Computed values

r2SCAN with HSE06 band edges predicts that Zr-site Al (AlZr) in SrZr4(AsO4)6 (space group No. 148) (6c position, (x, y, z) = (0, 0, 0.15), growth chemical potentials minimizing the defect's E_form) (remark: further charges may be stable) has an energy of formation for net charge +1 with the electron chemical potential at the VBM of 2.04 eV, an energy of formation for net charge 0 with the electron chemical potential at the VBM of 1.98 eV and an energy of formation for net charge -1 with the electron chemical potential at the VBM of 3.77 eV. LDA gives VGaCo2 (space group No. 123) a lowest optical phonon frequency at Γ (imaginary shown as negative) of 86.49 cm^-1.